DFT results

Compound, Symmetry, System, Method, Result, expt.
δ-vanadium(III) nitride, -, -, HSE, calculated band gap 0.00 eV, "band gap 0 eV (NaCl type, a metal, no gap)"
KNbO(SeO3)2, Cmc21, -, r²SCAN+rVV10, V/N 14.7 Å³/atom, -
GaAlAsSb, R3m, "(11-20) surface, 6.3 Å film", r²SCAN, surface ionization potential 5.22 eV, -
Mg6Al2O9, "P-31m, no. 162", -, HSE, calculated band gap 6.69 eV, -
BeCd3Te4 (100), "I-42m, no. 121", 9.4 Å thick film, HSEsol, surface electron affinity 4.57 eV, -
β-trisilicon tetranitride, -, -, DD-r²SCANH, DD-r²SCANH Eg(min. direct) − Eg(fundamental) 0.25 eV, -
CsNa2Cl3·2H2O, "C2/c, no. 15", -, r²SCAN, ω_max 3586 1/cm; frequency of the highest longitudinal optical (LO) mode at the Γ point 3585 1/cm; arithmetic mean of the phonon frequencies 676 1/cm; Debye temperature θD from the average phonon frequency 1297 K; largest gap in the phonon spectrum 1775 1/cm; zero-point energy 125.7 meV atom⁻¹, -
Cr2VS4, "C2/m, no. 12", -, r²SCAN, stiffness matrix element C11 139 GPa; stiffness matrix element C12 41.8 GPa; stiffness matrix element C13 40.4 GPa; stiffness matrix element C22 152 GPa; stiffness matrix element C23 52.4 GPa; stiffness matrix element C33 168 GPa, -
SrMg2H6, P-31m, -, optPBE-vdW, V/N 13.2 Å³/atom, -
BaZnOTe, "P6_3mc, no. 186", hole carriers, r²SCAN + SOC, "S (300 K, doping 1e+18 cm⁻³) 391 μV K⁻¹; S (300 K, doping 1e+19 cm⁻³) 203 μV K⁻¹; S (300 K, doping 1e+20 cm⁻³) 72 μV K⁻¹; S (300 K, doping 1e+21 cm⁻³) 26 μV K⁻¹", -
LaAgSeSO8, "P3m1, no. 156", -, SevenNet-l3i5 (machine-learned potential), heat of formation -1.48 eV per atom, -
ordered Ba0.8Sr0.2Cl2, "I4/m, no. 87", -, r²SCAN+rVV10 shifted to the HSE06 gap, threshold energy for direct absorption of 1 per micrometer 7.11 eV; calculated absorption onset energy minus bandgap 0.32 eV; threshold energy for direct absorption of 10 per micrometer 7.45 eV; coefficient of direct absorption for 589 nm light 0.00 per μm; ideal PCE at 0.5 μm absorber thickness (direct transitions only) 0.0 %, -
BaRhSn4 (201), "Pmma, no. 51", -, r²SCAN, surface energy per unit area 0.34 J/m^2, -
gamma-indium(II) selenide, "R3m, no. 160", neutral Se-site vacancy (VSe), r²SCAN+rVV10, vacancy-induced Δμ_tot 0.00 μB, -
C16H26Cl4N2O8Pt, "P-1, no. 2", -, r²SCAN+rVV10, incompressibility 18 GPa, -
Mg3Rh3Si8, "F-43m, no. 216", -, r²SCAN, interband part of Im ε(ω) at a photon energy of 3 eV 17; interband part of Im ε(ω) at a photon energy of 5 eV 11, -